Simulation summary

AM05 predicts that RuPtAgAl (F-43m) (remark: another spin order may be lower) has a magnetic moment per formula unit of 0.68 μB. DFT-r2SCAN predicts that Al2ZnCsAs3 (P42/mmc) has a magnetic moment per formula unit of 0.00 μB. PBEsol+SOC gives Co2B (I4/mcm) a magnetic moment per formula unit of 1.93 μB. vdW-DF-C09 predicts that AlFe (Cmcm) (remark: another spin order may be lower) has a magnetic moment per formula unit of 1.68 μB. LDA+U predicts that Fe3LiNa2O6 (C2/m) (remark: another spin order may be lower) has a magnetic moment per formula unit of 15.0 μB. r2SCAN+rVV10 predicts that WSn3O6 (P63) has a magnetic moment per formula unit of 0.00 μB. DFT-r2SCAN predicts that LiAsSeS (Cc) has a magnetic moment per formula unit of 0.00 μB. r2SCAN+rVV10 predicts that SmNa3Br6 (R-3) (remark: 4f moments left out) has a magnetic moment per formula unit of 0.00 μB.